orthorhombic Lu1 Te3 [Cmcm] by r²SCAN+rVV10 -> DOS at EF with SOC 0.23 per eV per atom
orthorhombic Ca2 Ge1 S4 [Fddd] by r²SCAN+rVV10 -> effective mass of holes in the a direction 0.60 m₀, hole effective mass along the c axis 1.5 m₀, b-axis hole effective mass 2.4 m₀
tetragonal BaTiO3, lutetium dopant on a barium site (Lu_Ba), substitution level 1/8 by PET-OMat-S (machine-learned potential) -> substitution energy E_sub -0.78 eV
monoclinic Cr2 Ga1 Na1 O8 [C2/m] by r2SCAN -> principal component of the electric field gradient at the sodium site -0.76 ×10²¹ V/m², quadrupole asymmetry parameter for sodium 0.85, magnitude of CQ(Na) 1.92 MHz, highest-frequency Na NQR line 1.07 MHz, principal component of the electric field gradient at the gallium site 1.02 ×10²¹ V/m², quadrupole asymmetry parameter for gallium 0.22
Ba2LaTaO6 [Fm-3m] by r2SCAN -> highest-frequency O NQR line 0.384 MHz
D019 Ni3In, gap: HSE06, wavelength: 193, period: 100, width: 30, height: 150 by r²SCAN, with independent particles -> film RI at 193 nm 1.39, imaginary refractive index k of the film at 193 nm 1.81
Sr3Sc2IrO9 [P-3m1] by r2SCAN -> energy above hull (E_hull) 0.0 meV atom⁻¹, cohesive energy Ec 5.91 eV atom⁻¹, density 5.82 g cm⁻³, formation energy per atom including spin-orbit coupling -2.843 eV atom⁻¹
P63/mmc Ti2AlC(0001) on P-3m1 Ge2As2Te5(0001) by r²SCAN+rVV10 (remark: this method failed a lab check: work of separation) -> work of interfacial separation 2.40 J m-2
hexagonal Ga1 Pt2 [P6_3/mmc] by r2SCAN -> (ρλ)_max (worst transport axis) 30.6 ×10⁻¹⁶ Ω m²
monoclinic Hg1 S1 Sn1 [P2_1/m], (010) surface plane, 6.0 Å thick by HSEsol -> computed bandgap energy 1.23 eV
monoclinic Fe3 O8 Si2 [P2_1/c], (100) surface plane, O-terminated, with FeSiO2 beneath by r²SCAN+U -> tensile surface stress τ averaged over in-plane directions 0.7 N/m
tetragonal Ir5 Ta4 Zr1 [P4/mmm] by r2SCAN -> density of states at the Fermi energy 0.77 per eV per atom